First-principles data

Al$_{4}$IrEuSi$_{2}$ (space group No. 123), point defect Zr$_{Eu}$, 1 in every 4 substituted / r2SCAN / N(E) within ~0.4 eV of E$_{F}$: 0.396 states/eV per atom / spin polarization near the Fermi level: 39.36 % / net spin magnetic moment per cell: 20.69 μ_B / maximum local spin moment: 6.850 μ_B
Ga$_{4}$Co$_{3}$Mn (space group No. 123) / LDA / N(E) within ~0.4 eV of E$_{F}$: 0.598 states/eV per atom / spin polarization near the Fermi level: -12.69 % / maximum local spin moment: 1.927 μ_B / E$_{MAE}$ (easy axis > 0): 0.064 meV per atom / magnetocrystalline anisotropy constant K (K > 0 for an easy axis): 0.886 MJ/m³ / M$_{orb}$ for the most magnetic atomic species: 0.049 μ_B
PdCoCaGe$_{2}$ (space group No. 119), neutral point defect Pd$_{Co}$, 25-atom simulation cell / HISS / N(E) within ~0.4 eV of E$_{F}$: 0.315 states/eV per atom / spin polarization near the Fermi level: 5.33 % / net spin magnetic moment per cell: 7.009 μ_B / maximum local spin moment: 1.880 μ_B
Al$_{2}$NiB$_{2}$ (space group No. 127) / r2SCAN / N(E) within ~0.4 eV of E$_{F}$: 0.275 states/eV per atom